Simulation summary

Task: estimate the DFT (PBE) result for C14 ScOs<sub>2</sub>.
Answer: net magnetic moment 0.00 μB/formula unit

Q: What does DFT (r2SCAN) give for Co<sub>3</sub>PtN (P6<sub>3</sub>/mmc, no. 194)?
A: The net magnetic moment is 6.2 μB/formula unit.

Task: estimate the DFT (r2SCAN) result for Lu<sub>3</sub>Ir (Pnma, no. 62).
Answer: net magnetic moment 0.00 μB/formula unit

Task: estimate the DFT (r2SCAN) result for Th<sub>3</sub>UN<sub>6</sub> (R-3, no. 148).
Answer: net magnetic moment 0.00 μB/formula unit

Q: What does PBEsol+SOC give for CaMgCo<sub>2</sub>Si<sub>2</sub> (P-3m1, no. 164) (remark: another spin order may be lower)?
A: The net magnetic moment is 0.59 μB/formula unit.

Task: estimate the DFT (r2SCAN) result for CaIr<sub>2</sub>As<sub>2</sub> (I4/mmm, no. 139).
Answer: net magnetic moment 0.00 μB/formula unit

Task: estimate the DFT (r2SCAN) result for LiNi<sub>16</sub>Si<sub>24</sub>Te<sub>8</sub> (P-3m1, no. 164).
Answer: net magnetic moment 0.00 μB/formula unit

Q: What does r2SCAN+rVV10 give for LaYMo2O8 (I-4m2) (remark: another spin order may be lower)?
A: The net magnetic moment is 2.00 μB/formula unit.